First-principles data

Ru₅Co₇ in P3m1 | PBEsol | E_f: 0.12 eV atom⁻¹